Simulation summary

monoclinic BaFe₂Ga₅ [C2/m]
functional: HSE06
calculated band gap: 0.0 eV

MoSi2-type AlAu₂
functional: HSE06
lowest optical phonon at the zone centre (negative if imaginary): 85.52 cm⁻¹

tetragonal BaCuTeF [P4/nmm]
functional: r²SCAN + spin-orbit coupling
remark: The undoped crystal's own electrons and holes change the coefficient by 10 μV/K or more up to 10¹⁸ per cm³ at 900 K, and the second set's often at heavier doping and lower temperature too. Those values hang on the gap, and on giving electrons and holes the same relaxation time. r2SCAN usually makes a gap too narrow. HSE06 gives these bands a gap of 1.72 eV
undoped conductivity over relaxation time (a, 600 K): 0.00023 ×10¹⁸ per Ω m s
undoped conductivity over relaxation time (a, 900 K): 0.013 ×10¹⁸ per Ω m s
undoped conductivity over relaxation time (c, 600 K): 2.4e-05 ×10¹⁸ per Ω m s
undoped conductivity over relaxation time (c, 900 K): 0.0012 ×10¹⁸ per Ω m s

orthorhombic BaZnGa [Cmce]
functional: r2SCAN
mean Bader charge (Ba): 1.20 e
mean Bader charge (Zn): -0.47 e
mean Bader charge (Ga): -0.73 e

tetragonal SrCa₃Ga₄ [P4/mmm]
functional: r2SCAN
formation energy: -0.5 eV/atom

orthorhombic tetrabromosilane [Pbcn]
functional: r2SCAN
density: 3.12 g/cm³
energy above competing phases: -118 meV/atom
cohesive energy: 2.91 eV/atom
expt.: SiBr4 (cubic, Pa-3): density 3.292 g/cm³ (194 K)

rhombohedral copper metasilicate [R3̄]
functional: PET-OMat-S (machine-learned potential)
lowest optical phonon at the zone centre (negative if imaginary): 131.8 cm⁻¹

trigonal Ba₃SrTa₂O₉ [P3̄m1], zinc substituting for tantalum (ZnTa), substituted fraction x = 1/4
functional: r²SCAN+rVV10
net spin moment of the cell: 3 μB
largest spin moment on one atom: 0.616 μB

rhombohedral Hf₃ZrS₈ [R3̄m], uniaxial strain ε = +3.6% along [11̄00]
functional: rev-vdW-DF2
volume: 23 Å³/atom

tetragonal Sr₃Ta₂O₂N₄ [I4/mmm]
functional: r2SCAN
reflectance (450 nm): 28 %
reflectance (550 nm): 23 %
reflectance (633 nm): 23 %
reflectance (650 nm): 23 %

monoclinic K₂Nb₃O₅Cl₇ [C2/c]
functional: r2SCAN
electrons per atom (filled shells, K 3p): 6.0
band centre from the valence band top (filled shells, K 3p): -11.40 eV
electrons per atom (filled shells, Nb 4d): 2.6
band centre from the valence band top (filled shells, Nb 4d): -3.28 eV
electrons per atom (filled shells, O 2p): 4.7
band centre from the valence band top (filled shells, O 2p): -2.54 eV

α-MnAs [P63/mmc]
functional: r2SCAN
vibrational free energy (50 K): 30 meV/atom
vibrational free energy (100 K): 26 meV/atom
vibrational free energy (200 K): 8 meV/atom
vibrational free energy (298 K): -22 meV/atom
vibrational free energy (600 K): -156 meV/atom
vibrational free energy (1000 K): -393 meV/atom

trigonal Na₃Cr₂H₉ [P3̄m1]
functional: r2SCAN
electron mass (in the ab plane): 1.0 m_e
electron mass (along c): 1.1 m_e

Ag2Ti4O9 [C2/m], N on O's site, site 4i at 0.39 0 0.55, in equilibrium with the phases into which the crystal would decompose
functional: r²SCAN with HSE06 band edges
remark: further charges may be stable
formation energy with Fermi level in mid gap: 4.12 eV

Pt6AgSb [Fm-3m]
functional: r2SCAN
plasma frequency: 4.15 eV
rms Fermi velocity: 4.23 ×10⁵ m/s
resistivity times mean free path: 13.6 ×10⁻¹⁶ Ω m²

triclinic Bi₄V₂O₁₁ [P1̄], lead substituting for bismuth (Pb_Bi), 2i site at (0.26, 0.09, 0.35), under the growth conditions most favorable for the defect
functional: r²SCAN with HSE06 band edges
formation energy with Fermi level at valence band top (charge 0): 2.00 eV
formation energy with Fermi level at valence band top (charge -1): 2.87 eV